According to r²SCAN+U+rVV10, Cs2MgNiCl6 (space group P-3m1) has a Curie Weiss temperature of -4.6 K.
According to r²SCAN, Y5CoTe4 (space group No. 87) has a Curie Weiss temperature of -314 K.
At the r²SCAN level, TaCoAu (space group No. 107) shows a Curie Weiss temperature of -252 K.
At the r²SCAN+U level, GdMoO4 (space group No. 141) shows a Curie Weiss temperature of -13 K.
According to r²SCAN, cubic NiSe2 has a Curie Weiss temperature of -509 K.
According to r²SCAN, K2LiAgF6 (space group No. 225) has a Curie Weiss temperature of -74 K.
According to r²SCAN+U+rVV10, Fe2OsCl8 (space group No. 1) has a Curie Weiss temperature of -67 K.
According to r²SCAN+U+rVV10, Rb2LiTiBr6 (space group No. 12) has a Curie Weiss temperature of -1.3 K.
According to r²SCAN, Ag3ZnF7 (space group No. 8) has a Curie Weiss temperature of -72 K.
According to r²SCAN+U, Eu2Pt3Si5 (space group Ibam) has a Curie Weiss temperature of -34 K.
According to r²SCAN+U, RbV(HPO3)2 (space group Cmc21) has a Curie Weiss temperature of -2.4 K.
According to r²SCAN, ScTi2In4 (space group I4/mmm) has a Curie Weiss temperature of 285 K.
At the r²SCAN level, ScZrCo2Al (space group No. 44) shows a Curie Weiss temperature of 196 K.
At the r²SCAN level, CaLaFeVO6 (space group No. 7) shows a Curie Weiss temperature of -104 K.
At the r²SCAN level, Ag2Cr2GeS6 (space group C2/m) shows a Curie Weiss temperature of -107 K, a fastest magnon speed of 14 km/s and a slowest magnon speed of 3.5 km/s.
At the r²SCAN+rVV10 level, Bi4MnTe7 (space group C2/m) shows a Curie Weiss temperature of -88 K.
According to r²SCAN+U, Li6CuB4O10 (space group No. 1) has a Curie Weiss temperature of -0.23 K.
According to r²SCAN, Ba3RhO6 (space group No. 12) has a Curie Weiss temperature of -103 K.
At the r²SCAN level, Ca2TiPd3As4 (space group No. 115) shows a Curie Weiss temperature of 37 K.
At the r²SCAN+U+rVV10 level, MnRe2O8 (space group No. 12) shows a Curie Weiss temperature of -22 K.
At the r²SCAN+U level, Cs2AgFe3F12 (space group No. 2) shows a Curie Weiss temperature of -305 K.
At the r²SCAN+U level, SrCu2(BO3)2 (space group I-42m) shows a Curie Weiss temperature of -54 K.
At the r²SCAN+U level, Tl2Co3RuF12 (space group C2/m) shows a Curie Weiss temperature of -25 K.
At the r²SCAN+U+rVV10 level, MnC4H4O4·4H2O (space group No. 2) shows a Curie Weiss temperature of 0.57 K.
According to r²SCAN+U, AcMnAsO6 (space group P312) has a Curie Weiss temperature of -3.8 K.
At the r²SCAN+U level, CoTi2O5 (space group No. 15) shows a Curie Weiss temperature of -8.5 K.
According to r²SCAN, MoCr2Ga (space group Ama2) has a Curie Weiss temperature of -1700 K.
According to r²SCAN, YFeO3 (space group P63/mmc) has a Curie Weiss temperature of -995 K.
According to r²SCAN+U+rVV10, CsAg2CrCl8 (space group P-1) has a Curie Weiss temperature of -23 K.
At the r²SCAN+U level, V2O3F3 (space group P1) (remark: Some of its fitted couplings may be false, so none of these values can be relied on) shows a Curie Weiss temperature of -10 K.
According to r²SCAN, Cs2Co3FeF12 (space group No. 166) has a Curie Weiss temperature of -267 K.
At the r²SCAN+U level, MgFeF4 (space group No. 2) shows a Curie Weiss temperature of -11 K.